Computed values

Within r2SCAN + spin-orbit coupling, electron carriers in Ti2Pr2O5S2 [No. 139] (remark: The undoped crystal's own electrons and holes change the coefficient by 10 μV/K or more up to 10¹⁸ per cm³ at 900 K, and the second set's often at heavier doping and lower temperature too. Those values hang on the gap, and on giving electrons and holes the same relaxation time. r2SCAN usually makes a gap too narrow. In the DFT code and without spin-orbit coupling, HSE06 gives these bands a gap of 2.05 eV) is found to have a Seebeck coefficient at 600 K (doping 1e+18 per cm³) of -634 μV/K, a Seebeck coefficient at 600 K (doping 1e+19 per cm³) of -436 μV/K, a Seebeck coefficient at 600 K (doping 1e+20 per cm³) of -239 μV/K and a Seebeck coefficient at 600 K (doping 1e+21 per cm³) of -62 μV/K.
Within r2SCAN + spin-orbit coupling, electron carriers in TeS2O8 [No. 12] is found to have a Seebeck coefficient at 600 K (doping 1e+18 per cm³) of -608 μV/K, a Seebeck coefficient at 600 K (doping 1e+19 per cm³) of -410 μV/K, a Seebeck coefficient at 600 K (doping 1e+20 per cm³) of -220 μV/K and a Seebeck coefficient at 600 K (doping 1e+21 per cm³) of -78 μV/K.
Within r2SCAN + spin-orbit coupling, electrons in Y3Si6N11 [P4bm] is found to have a Seebeck coefficient at 600 K (doping 1e+18 per cm³) of -727 μV/K, a Seebeck coefficient at 600 K (doping 1e+19 per cm³) of -529 μV/K, a Seebeck coefficient at 600 K (doping 1e+20 per cm³) of -331 μV/K and a Seebeck coefficient at 600 K (doping 1e+21 per cm³) of -137 μV/K.
Holes in YHfSbO6 [P-31c] was studied in HSE06 + spin-orbit coupling (remark: The holes are so heavy that they may hop rather than move in bands, which the calculation assumes), where its Seebeck coefficient at 600 K (doping 1e+18 per cm³) equals 865 μV/K, its Seebeck coefficient at 600 K (doping 1e+19 per cm³) equals 666 μV/K, its Seebeck coefficient at 600 K (doping 1e+20 per cm³) equals 468 μV/K and its Seebeck coefficient at 600 K (doping 1e+21 per cm³) equals 269 μV/K.
Electrons in La2Ti2O7 [Cmc21] was studied in r2SCAN + spin-orbit coupling, where its Seebeck coefficient at 600 K (doping 1e+18 per cm³) equals -696 μV/K, its Seebeck coefficient at 600 K (doping 1e+19 per cm³) equals -498 μV/K, its Seebeck coefficient at 600 K (doping 1e+20 per cm³) equals -304 μV/K and its Seebeck coefficient at 600 K (doping 1e+21 per cm³) equals -135 μV/K.
Electrons in Na2OsO4 [P-62m] was studied in HSE06 + spin-orbit coupling (remark: The electrons are so heavy that they may hop rather than move in bands, which the calculation assumes), where its Seebeck coefficient at 600 K (doping 1e+18 per cm³) equals -850 μV/K, its Seebeck coefficient at 600 K (doping 1e+19 per cm³) equals -652 μV/K, its Seebeck coefficient at 600 K (doping 1e+20 per cm³) equals -454 μV/K and its Seebeck coefficient at 600 K (doping 1e+21 per cm³) equals -257 μV/K.
Holes in PbSe [Cmcm] was studied in HSE06 + spin-orbit coupling, where its Seebeck coefficient at 600 K (doping 1e+18 per cm³) equals 574 μV/K, its Seebeck coefficient at 600 K (doping 1e+19 per cm³) equals 377 μV/K, its Seebeck coefficient at 600 K (doping 1e+20 per cm³) equals 195 μV/K and its Seebeck coefficient at 600 K (doping 1e+21 per cm³) equals 81 μV/K.
Mobile holes (h⁺) in matlockite (PbClF) [No. 129] was studied in HSE06 + spin-orbit coupling, where its Seebeck coefficient at 600 K (doping 1e+18 per cm³) equals 755 μV/K, its Seebeck coefficient at 600 K (doping 1e+19 per cm³) equals 557 μV/K, its Seebeck coefficient at 600 K (doping 1e+20 per cm³) equals 359 μV/K and its Seebeck coefficient at 600 K (doping 1e+21 per cm³) equals 167 μV/K.
Within r2SCAN + spin-orbit coupling, holes in K2CaV2O7 [P-1] (remark: The holes are so heavy that they may hop rather than move in bands, which the calculation assumes) is found to have a Seebeck coefficient at 600 K (doping 1e+18 per cm³) of 767 μV/K, a Seebeck coefficient at 600 K (doping 1e+19 per cm³) of 569 μV/K, a Seebeck coefficient at 600 K (doping 1e+20 per cm³) of 370 μV/K and a Seebeck coefficient at 600 K (doping 1e+21 per cm³) of 171 μV/K.
Electron carriers in CuGeON [No. 26] was studied in HSE06 + spin-orbit coupling, where its Seebeck coefficient at 600 K (doping 1e+18 per cm³) equals -500 μV/K, its Seebeck coefficient at 600 K (doping 1e+19 per cm³) equals -305 μV/K, its Seebeck coefficient at 600 K (doping 1e+20 per cm³) equals -134 μV/K and its Seebeck coefficient at 600 K (doping 1e+21 per cm³) equals -70 μV/K.
Within HSE06 + spin-orbit coupling, electrons in Sc2OSe2 [C2/m] is found to have a Seebeck coefficient at 600 K (doping 1e+18 per cm³) of -621 μV/K, a Seebeck coefficient at 600 K (doping 1e+19 per cm³) of -423 μV/K, a Seebeck coefficient at 600 K (doping 1e+20 per cm³) of -230 μV/K and a Seebeck coefficient at 600 K (doping 1e+21 per cm³) of -73 μV/K.
Within HSE06 + spin-orbit coupling, mobile holes (h⁺) in VMgCuO4 [No. 63] is found to have a Seebeck coefficient at 600 K (doping 1e+18 per cm³) of 830 μV/K, a Seebeck coefficient at 600 K (doping 1e+19 per cm³) of 631 μV/K, a Seebeck coefficient at 600 K (doping 1e+20 per cm³) of 433 μV/K and a Seebeck coefficient at 600 K (doping 1e+21 per cm³) of 236 μV/K.